DFT results

According to r2SCAN with HSE06 band edges, the Ti_i defect in sinoite (N2OSi2) has a zero phonon line (hole capture at charge +1) of 3.64 eV, a relaxation energy (hole capture at charge +1) of 0.78 eV, a mean phonon energy (hole capture at charge +1) of 79 meV, a lower bound on the Huang Rhys factor (hole capture at charge +1) of 9.8, a classical barrier to nonradiative capture (hole capture at charge +1) of 2.65 eV and an emission peak if radiative (hole capture at charge +1) of 2.87 eV. At the r2SCAN with HSE06 band edges level, S on F's site in LiBeN2H5F4 (space group Pna21) (site 4a at 0.2 0.89 0.8) shows a zero phonon line (electron capture at charge 0) of 4.58 eV, a relaxation energy (electron capture at charge 0) of 1.40 eV, a mean phonon energy (electron capture at charge 0) of 125 meV, a classical barrier to nonradiative capture (electron capture at charge 0) of 1.81 eV, an emission peak if radiative (electron capture at charge 0) of 3.18 eV and an emission width at 300 K (electron capture at charge 0) of 0.99 eV. According to r2SCAN with HSE06 band edges, the N_C defect in B4C (space group Cm, #8) (2a position with (x, y, z) = (0.57, 0, 0.92)) has a zero phonon line (hole capture at charge -1) of 2.33 eV, a mean phonon energy (hole capture at charge -1) of 83 meV, an emission peak if radiative (hole capture at charge -1) of 1.78 eV and an emission width at 300 K (hole capture at charge -1) of 0.52 eV. According to r2SCAN with HSE06 band edges, the Sb_Si defect in Al2Fe3Si3 (space group P-1, #2) (2i position, fractional coordinates 0.46, 0.59, 0.65) has a zero phonon line (electron capture at charge +1) of 0.58 eV, a relaxation energy (electron capture at charge +1) of 0.10 eV, an emission peak if radiative (electron capture at charge +1) of 0.48 eV and an emission width at 300 K (electron capture at charge +1) of 0.17 eV.